DFT results

Q: What does r²SCAN give for intermetallic ScZr2Co (space group #62)?
A: The Sc 3d orbital occupancy per atom is 1.8, the occupied Sc 3d band center relative to the Fermi level is -1.43 eV, the Zr 4d orbital occupancy per atom is 3.2, the occupied Zr 4d band center relative to the Fermi level is -1.71 eV, the Co 3d orbital occupancy per atom is 7.9 and the occupied Co 3d band center relative to the Fermi level is -2.03 eV.

Q: What does HSE06 give for AgTlSe2 (silver thallium selenide) (space group #166)?
A: The lowest optical phonon frequency at Γ (imaginary shown as negative) is -64.36 1/cm.

Task: estimate the r²SCAN+rVV10+SOC result for Rb2KRhCl6 (space group P-3m1).
Answer: formation enthalpy -1.77 eV atom⁻¹

Task: estimate the r²SCAN result for BaPu(BO3)2 (space group #148).
Answer: energy above the ground-state hull 57 meV/atom, atomisation energy per atom 6.52 eV atom⁻¹, ρ_calc 5.78 g cm⁻³ and formation energy E_f calculated with spin–orbit coupling (SOC) -3.074 eV atom⁻¹

Q: What does r²SCAN give for Ca2LaAg3 (space group Cmmm)?
A: The ε′(633 nm) is -4.6 and the ε2 at 633 nm is 7.6.

Q: What does SCAN give for LaCoZn3 (space group Pm-3m)?
A: The magnetic moment per atom is 0.23 Bohr magnetons per atom.

Q: What does r²SCAN+rVV10 give for Hg4Br (mercury bromide) (space group #12)?
A: The Im ε_inter at ħω = 3 eV is 14 and the Im ε_inter at ħω = 5 eV is 4.8.

Task: estimate the r²SCAN+D3(BJ) result for YAl3Hf2N4 (yttrium aluminum hafnium nitride) (space group #8).
Answer: near-Fermi-level density of states (DOS, window half-width ≈ 0.4 eV) 0.294 states/eV per atom and highest Γ-point phonon frequency of the simulation cell 604.8 1/cm

Q: What does r²SCAN give for Cu2MgInS4 (space group I-42m)?
A: The Cu local moment is 0.14 μB and the S local moment is 0.04 μB.

Q: What does r²SCAN give for BaCu2As2 (barium copper arsenide) (space group #139)?
A: The unscreened Drude plasma frequency ħω_p is 4.32 eV, the lowest of the three principal unscreened plasma energies is 3.37 eV, the lowest plasmon energy is 1.62 eV, the width of the transparent region above the plasmon frequency is 0.00 eV, the percentage of solar radiation absorbed by an opaque slab is 49 % and the luminous transmittance T_lum for a 10 nm thin film is 62 %.

Task: estimate the r²SCAN+rVV10 result for monoclinic BiS2 (110) on a hexagonal MoS2 (0001) substrate.
Answer: work of separation per unit area 0.306 J/m², shortest film–substrate distance 3.20 Å and interfacial dipole -0.0754 eV

Q: What does r²SCAN give for intermetallic CaLa2YCo (space group #123)?
A: The Co 3d orbital occupancy per atom is 7.9 and the occupied Co 3d band center relative to the Fermi level is -1.88 eV.